When ThSbN in P4/nmm is calculated with r2SCAN, the unit cell volume is 141.8 Å³ and the number of atoms in the cell is 6.